We ran rVV10 on OsInOCl4 in #12 and found that its unit cell volume is 303.0 Å³ and its number of formula units Z is 2.
We ran r2SCAN+SOC on In5BAs4Sb2 in #156 and found that its unit cell volume is 339.8 Å³ and its number of atoms in the cell is 12.
We ran HSEsol on RhSn2 in #140 and found that its unit cell volume is 226.7 Å³ and its number of formula units Z is 4.
We ran DFT-LDA on Y2Si2Se7 in C2/m and found that its unit cell volume (22 atoms) is 576.9 Å³.
When AlSn3C3N in #6 is calculated with GGA-PBEsol, the unit cell volume is 117.3 Å³, the number of formula units Z is 1 and the volume per atom is 14.66 Å³.
When MgGeO3 (magnesium metagermanate) in #61 is calculated with r²SCAN, the unit cell volume is 901.3 Å³ and the number of atoms in the cell is 80.
We ran GGA-PBEsol on cubic FeBiO3 (remark: doubtful) and found that its unit cell volume is 55.28 Å³ and its number of formula units Z is 1.
We ran SevenNet-0 (machine-learned potential) on Rb3TaTe4 in I-43m and found that its unit cell volume (16 atoms) is 673.4 Å³ and its volume per atom is 42.09 Å³.